Computed values

- GdSnN [P4/nmm]: HSE06 volume of the unit cell 137.9 Å³, number of formula units Z 2
- Hf₂Zr₂TiAlN₆ [C2, #5]: SevenNet-0 (machine-learned potential) volume of the unit cell 269.8 Å³, number of formula units Z 2, volume per atom 11.24 Å³
- Hf6Sn2As [P-62m]: r2SCAN+SOC volume of the unit cell 188.2 Å³, number of formula units Z 1, volume per atom 20.91 Å³
- BaSr₂Y₂Cu₂PtO₁₀ [C2/m, #12]: r2SCAN+U volume of the unit cell 499.0 Å³, number of formula units Z 2
- Ag₃Mg₂RuO₆ [C2/m, #12]: r2SCAN volume of the unit cell (24 atoms) 280.3 Å³
- Pt₃Au [Pm3̄m, #221]: MACE-MPA-0 (machine-learned potential) volume of the unit cell 64.48 Å³, number of formula units Z 1, volume per atom 16.12 Å³
- PtTiF6 [C2/m]: r2SCAN+rVV10 volume of the unit cell (Z = 2) 213.6 Å³
- ZnAc2O4 [I4/mmm]: MACE-MPA-0 (machine-learned potential) volume of the unit cell (14 atoms) 211.7 Å³
- Ag2CdSnSe2S2 [C2]: r2SCAN+rVV10 volume of the unit cell 411.7 Å³, number of atoms in the cell 16
- HfTiAl₆ [P6̄m2, #187]: optB86b-vdW volume of the unit cell 131.4 Å³, number of formula units Z 1
- β-Hg [I4/mmm]: LDA (remark: doubtful: it relaxed to a cell whose proportions differ from the given one's by over 8%) volume of the unit cell (2 atoms) 40.06 Å³, volume per atom 20.03 Å³
- Li₄SO₃H₄ [Pm, #6]: r2SCAN volume of the unit cell 113.4 Å³, number of formula units Z 1
- Zr₃Rh₂PdZnAl₂ [Amm2, #38]: r2SCAN volume of the unit cell (18 atoms) 308.7 Å³, volume per atom 17.15 Å³
- CsLu₂AuO₄ [P6̄m2, #187]: HSE06 volume of the unit cell 134.0 Å³, number of atoms in the cell 8, volume per atom 16.75 Å³
- Y₂Pd₄AlGe₃ [P4̄m2, #115]: r2SCAN volume of the unit cell 181.8 Å³, number of formula units Z 1
- half-Heusler ZrPtSn: r2SCAN volume of the unit cell (Z = 4) 259.7 Å³